Simulation summary

r²SCAN run on CaLa₂Cu₂Pb₂As₄(0001) surface (space group P3̄m1) finished: work function = 2.6 eV
r²SCAN run on TaPd(001) surface (space group P4/nmm), top layer Pd, then Ta finished: work function = 4.9 eV